Q: What does r²SCAN with HSE06 band edges give for a native oxygen interstitial in spinel zinc gallate (Fd3̄m, no. 227)?
A: The E(+/0) - E_VBM is 1.35 eV, the E_CBM - E(+/0) is 3.05 eV, the E(0/-) - E_VBM is 4.00 eV, the E_CBM - E(0/-) is 0.40 eV and the E(-/2-) - E_VBM is 4.34 eV.

Q: What does HSE give for Si on Al's site next to interstitial O in alpha-Al2O3 (R-3c)?
A: The E(2+/+) - E_VBM is 0.74 eV, the E_CBM - E(2+/+) is 7.36 eV, the E(+/-) - E_VBM is 3.92 eV, the E_CBM - E(+/-) is 4.18 eV, the E(-/3-) - E_VBM is 7.34 eV and the E_CBM - E(-/3-) is 0.76 eV.

Task: estimate the r²SCAN+rVV10 with HSE06 band edges result for a selenium-on-zinc antisite defect in HgZn₃Se₄ (Pmn2₁, no. 31) (at (0, 0.83, 0.49), Wyckoff 2a).
Answer: E(2+/+) - E_VBM 0.20 eV, E_CBM - E(2+/+) 1.49 eV, E(+/0) - E_VBM 0.43 eV, E_CBM - E(+/0) 1.26 eV, E(0/2-) - E_VBM 1.34 eV and E_CBM - E(0/2-) 0.35 eV

Task: estimate the r²SCAN with HSE06 band edges result for a germanium-site vacancy in Na₈GeAs₄ (Fd3̄m, no. 227) (remark: further charges may be stable).
Answer: E(2+/+) - E_VBM 0.39 eV and E_CBM - E(2+/+) 0.31 eV

Q: What does r²SCAN with HSE06 band edges give for a fluorine-on-oxygen substitution in RbDyO₂ (R3̄m, no. 166) (remark: 4f levels left out)?
A: The E(+/0) - E_VBM is 5.04 eV and the E_CBM - E(+/0) is 0.04 eV.

Q: What does HSE give for a nitrogen-on-selenium substitution in calcium selenogallate (I422, no. 97)?
A: The E(+/-) - E_VBM is 0.63 eV and the E_CBM - E(+/-) is 2.00 eV.

Task: estimate the DD-RSH-CAM result for a zinc-site vacancy in BaZnTe₂O₇ (Ama2, no. 40) (remark: further charges may be stable).
Answer: E(+/-) - E_VBM 1.24 eV, E_CBM - E(+/-) 3.95 eV, E(-/2-) - E_VBM 1.61 eV and E_CBM - E(-/2-) 3.58 eV

Task: estimate the DD-RSH-CAM result for a phosphorus-on-sulfur substitution in boron disulfide (P2₁/c, no. 14) (Wyckoff 4e, x = 0.39, y = 0.74, z = 0.78).
Answer: E(+/0) - E_VBM 0.91 eV, E_CBM - E(+/0) 3.25 eV, E(0/-) - E_VBM 2.64 eV and E_CBM - E(0/-) 1.52 eV